Computed values

At the PBEsol level, Ca2Sn4BiSb3 in Pm (at 8 gigapascals) (remark: doubtful) shows an electronic density of states near the Fermi level (within about 0.2 eV) of 0.364 states/eV per atom.
According to LDA, In3Te2 in R-3m has an electronic density of states near the Fermi level (within about 0.2 eV) of 0.356 states/eV per atom.
According to TM, BaCuInSn in R3m (at the lattice parameters of BaPdInSn) has an electronic density of states near the Fermi level (within about 0.2 eV) of 0.563 states/eV per atom and an avg. Fermi velocity v_F of 3.696 10⁵ m/s.
At the PBEsol+SOC level, Fe2NiZnC in P4/mmm shows an electronic density of states near the Fermi level (within about 0.2 eV) of 0.807 states/eV per atom, a largest atomic spin magnetic moment of 1.354 Bohr magnetons and a largest magnitude of the atomic orbital moment μ_L of 0.019 Bohr magnetons.
At the r2SCAN level, AgCu4NiSn2 in Pmm2 shows an electronic density of states near the Fermi level (within about 0.2 eV) of 0.347 states/eV per atom.
At the HISS level, Ba2Cu3S5 in Cmmm (remark: doubtful: it relaxed to a cell whose proportions differ from the given one's by over 8%) shows an electronic density of states near the Fermi level (within about 0.2 eV) of 0.096 states/eV per atom.
At the HSE06 level, dhcp Pd in P63/mmc ([11-20] axis strained uniaxially by +0.8%) shows an electronic density of states near the Fermi level (within about 0.2 eV) of 1.152 states/eV per atom, an avg. Fermi velocity v_F of 3.995 10⁵ m/s, an energy difference ΔE with respect to the unstrained lattice of -13.44 meV per atom and a uniaxial tensile stress (negative in compression) of -4.759 GPa.
At the PBEsol level, Ba2RuCoO6 in Fm-3m shows an electronic density of states near the Fermi level (within about 0.2 eV) of 0.870 states/eV per atom, a DOS spin polarization near E_F of 18.19 % and a largest atomic spin magnetic moment of 2.708 Bohr magnetons.